Computed values

Task: estimate the HSE06+D3 result for HfSnS4 [P3m1] (+4.5% strain along [1-100], no Poisson relaxation).
Answer: calculated band gap 1.99 eV

Task: estimate the r2SCAN+rVV10 result for Rb3FeSe4 [C2].
Answer: calculated band gap 1.01 eV

Task: estimate the HSE06 result for YCuSe2 [P2_1/c].
Answer: calculated band gap 1.79 eV

Q: What does HSE06 give for Na3Fe2SbO6 [C2/m]?
A: The calculated band gap is 2.24 eV.

Q: What does HSE06 give for SrIn2Te2Se2 [Cccm]?
A: The calculated band gap is 2.15 eV.

Q: What does HSE06 give for SrRuO4 [I4_1/amd]?
A: The calculated band gap is 2.49 eV.

Task: estimate the PBEsol result for MnFe2Ga [Fm-3m] (remark: not the ground state).
Answer: calculated band gap 0.00 eV

Task: estimate the HSE06+D3(BJ) result for CIn4Cl6O [R3m].
Answer: calculated band gap 2.93 eV